First-principles data

Task: estimate the diffusion Monte Carlo on cohesion (with LDA's fixed nodes) result for monoclinic Sr3Al2P4 (C2/c).
Answer: atomisation energy per atom calculated with diffusion QMC 3.99 eV/atom